Calculated properties

When ZrS [P4/nmm, tetragonal] is calculated with r²SCAN, the plasma frequency is 5.89 eV, the Fermi velocity vF (rms) is 6.13 ×10⁵ m/s, the λ × ρ0 is 9.59 ×10⁻¹⁶ Ω m², the ωp,min is 2.68 eV, the ωp,max is 6.96 eV and the figure of merit ρλ along the optimal transport axis is 7.20 ×10⁻¹⁶ Ω m².